DFT results

r2SCAN+rVV10 gives MoHg6P13Te [P-3, #147] a volume of 21.3 Å³/atom.
r²SCAN predicts that GaCrSe3 [Pnma, #62] has a mean field temperature of 208 K, a Curie Weiss temperature of 184 K, a magnon bandwidth of 60 meV and a slowest magnon speed of 1.6 km/s.
r2SCAN with HSE06 band edges predicts that the boron vacancy (V_{B}) in MgB9N [R-3m, #166] (18h position, fractional coordinates 0.11, 0.89, 0.54) has a unpaired electrons (charge -1) of 0.00 and a unpaired electrons (charge -2) of 1.
r2SCAN+rVV10 gives Sr5CaTe6 [C2/m, #12] a nearest neighbours (Ca–Te) of 3.24 Å and a nearest neighbours (Sr–Te) of 3.30 Å.
r²SCAN gives LiVTe2 [C2/m, #12] a shear modulus of 23 GPa and a Young's modulus of 59 GPa.
HSE06 gives MnSeO3 [P21/c, #14] a sizes of the largest moments within atomic spheres (Mn) of 4.21 μB. As measured, MnSeO3 (perovskite, Pnma) has an ordered moment of 4.64 μB (for Mn, 2.6 K, neutron powder diffraction).
r²SCAN predicts that Ti6IrZn [Pm-3, #200] has a plasma frequency of 2.66 eV, a rms Fermi velocity of 2.35 ×10⁵ m/s, a resistivity times mean free path of 17.8 ×10⁻¹⁶ Ω m² and a spin polarisation of current of 0.0 %.
r²SCAN predicts that LaMnAs2 [I4/mmm, #139] has a band centre from the Fermi level (filled shells, As 4s) of -11.38 eV, an electrons per atom (filled shells, As 4p) of 3.7 and a band centre from the Fermi level (filled shells, As 4p) of -3.49 eV.
r²SCAN predicts that BiFeSe [Pbca, #61] has a highest phonon frequency of 203 cm-1, a mean phonon frequency of 123 cm-1, a Debye temperature of the mean phonon frequency of 236 K, a widest phonon gap of 19 cm-1, a zero point energy of 22.9 meV/atom and an isochoric specific heat at 298 K of 0.210 J/(g K).
r²SCAN predicts that Ba7Sc(BO3)6 [R-3, #148] has a nearest neighbours (B–O) of 1.37 Å, a nearest neighbours (Sc–O) of 2.12 Å and a nearest neighbours (Ba–O) of 2.63 Å.
r2SCAN+rVV10 gives CsCuO [Cmcm, #63] an elastic constant (C44) of 5.5 GPa, an elastic constant (C55) of 4.8 GPa and an elastic constant (C66) of 6.0 GPa.
HSE06 + SOC predicts that holes in Sr2ScGaS5 [Cmc21] has a Seebeck coefficient at 600 K (doping 1e+18 per cm³) of 677 μV/K, a Seebeck coefficient at 600 K (doping 1e+19 per cm³) of 479 μV/K, a Seebeck coefficient at 600 K (doping 1e+20 per cm³) of 286 μV/K and a Seebeck coefficient at 600 K (doping 1e+21 per cm³) of 121 μV/K.
r2SCAN+rVV10 with HSE06 band edges predicts that cubic CaS(100) deposited on tetragonal AgInS2(101) has a valence offset (film less substrate) of -0.339 eV and a conduction offset (film less substrate) of 1.60 eV.
HSE06 predicts that Hf4O7(TeO3) [P21] has a computed band gap of 4.46 eV.
r²SCAN gives ScTaB4 [P6/mmm, #191] a mean Bader charge (Sc) of 1.51 e, a mean Bader charge (Ta) of 1.58 e and a mean Bader charge (B) of -0.77 e.
r²SCAN gives Ge5Si11 [Cm, #8] an energy above hull of 7 meV/atom, a cohesive energy of 4.41 eV/atom and a density of 3.34 g/cm³.